ScAg8Zn2 (C2/m) was studied in optPBE-vdW (remark: doubtful: it includes the strain energy of another functional's geometry), where its E_form equals -0.08 eV/atom.
Within r2SCAN+rVV10, C15H16ClN3O4 (P-1) is found to have an E_form of -0.08 eV/atom.